First-principles data

AMSET without the carriers' screening of phonons (r²SCAN's bands fitted to HSE06's, with spin-orbit coupling) predicts that ordered CdTe₀.₂₅Se₀.₇₅ (space group Pmm2) has a ratio of POP to total scattering rate for electrons in the pristine crystal at T = 600 K of 96 %, a thermoelectric power factor (PF) anisotropy ratio, best/worst axis, with electron doping optimised for the best axis (AMSET, T = 600 K) of 1.0, a maximum n-type power factor along the best axis at 600 K (AMSET) of 3.8 μW/(cm K²), a σ (AMSET, n_e = 10¹⁹ cm⁻³, T = 600 K) of 212 S/cm and an electron drift mobility μ computed using AMSET at a carrier density of 10¹⁹ cm⁻³ and 600 K of 132 cm²/Vs.

AMSET without the carriers' screening of phonons (r²SCAN's bands fitted to HSE06's, with spin-orbit coupling) gives SbSiTe₃ (space group R3̄) (temperature: 600, bands: hse06, carriers: electrons, doping: 19) a ratio of POP to total scattering rate for electrons in the pristine crystal at T = 600 K of 91 %, a 1/τ_POP (electrons, pure crystal, 600 K) of 60.3 per ps and an n-type Seebeck coefficient S (10¹⁹ cm⁻³, 600 K, AMSET) of -194 μV/K.